DFT results

[DFT-r2SCAN] CrN₆Th₃ [Cmc2₁, #36]: conventional cell volume (40 atoms) = 620.0 Å³
[rVV10] pyrite-type OsS₂: volume of the unit cell (Z = 4) = 188.5 Å³, volume per atom = 15.71 Å³
[PET-OMAD-S+D3(BJ) (machine-learned potential)] Bi₂PbTe₄ [I4̄m2, #119]: unit cell volume = 466.5 Å³, number of atoms in the cell = 14
[DFT-r2SCAN] CdLiS₄Ta [I4̄, #82]: unit cell volume (14 atoms) = 360.9 Å³, volume per atom = 25.78 Å³
[DFT-r2SCAN] CF₂In₂ [P3̄m1, #164]: unit cell volume (5 atoms) = 65.52 Å³
[PET-OMAD-S (machine-learned potential)] C₅Zr₆ [C2/m, #12]: unit-cell volume = 307.8 Å³, number of formula units Z = 2
[HSE06+D3(BJ)] AsHf₄PTe₄ [C2/m, #12]: volume of the unit cell = 469.1 Å³, number of formula units Z = 2
[DFT-PBE] F₄MnNi [Cmmm, #65]: unit cell volume (Z = 2) = 148.9 Å³
[SevenNet-l3i5+D3(BJ) (machine-learned potential)] AlCu₂O₄Sc [P3̄m1, #164]: cell volume = 90.54 Å³, number of atoms in the cell = 8
[SevenNet-l3i5+D3(BJ) (machine-learned potential)] Ba₂Hf₇S₁₆ [R3̄, #148]: volume of the unit cell (hexagonal axes) = 1664 Å³, number of atoms in the cell = 75
[DFT-r2SCAN] Y2Rh3Sb [P63/mmc]: unit cell volume = 226.3 Å³, number of atoms in the cell = 12
[SevenNet-0 (machine-learned potential)] Cr₃Cu₂S₈V [R3̄m, #166]: unit cell volume (hexagonal axes) = 719.4 Å³, number of atoms in the cell = 42